Computed values

[DFT-PBEsol] In₂GaAs₃ [Cm]: cell volume = 315.0 Å³, number of formula units Z = 2
[rev-vdW-DF2] RbTbSe2 [R-3m]: volume of the unit cell (hexagonal axes) = 364.4 Å³, number of atoms in the cell = 12, volume per atom = 30.37 Å³